Calculated properties

We ran r2SCAN+rVV10 on GeAsTe2 (space group P4/mmm) and found that its net moment per formula unit is 0.00 μB.
We ran r2SCAN meta-GGA on MnB3 (space group C2/m) and found that its net moment per formula unit is 0.00 μB.
When rock salt silver chloride (space group Fm-3m) is calculated with rev-vdW-DF2, the net moment per formula unit is 0.00 μB.
When chalcopyrite AlGaN2 is calculated with r2SCAN+rVV10, the net moment per formula unit is 0.00 μB.
When FeNa2F5 (space group C2/c) is calculated with r2SCAN+U, the net moment per formula unit is 0.00 μB.
When InMn2Cs3Cl9 (space group P-3m1) is calculated with r2SCAN+U+rVV10, the net moment per formula unit is 0.00 μB.
When ZnAgSr2F8 (space group P-1) is calculated with r2SCAN meta-GGA, the net moment per formula unit is 1.00 μB.
When SnMgI4 (space group P21/m) is calculated with r2SCAN meta-GGA, the net moment per formula unit is 0.00 μB.
When rubidium fluoride (space group Cmcm) is calculated with r2SCAN meta-GGA, the net moment per formula unit is 0.00 μB.
We ran r2SCAN meta-GGA on MgRhAs (space group P63/mmc) and found that its net moment per formula unit is 0.00 μB.
When LaRbSiO4 (space group Pnma) is calculated with r2SCAN meta-GGA, the net moment per formula unit is 0.00 μB.
We ran r2SCAN meta-GGA on Be4Ni3V (space group P4/mmm) and found that its net moment per formula unit is 2.77 μB.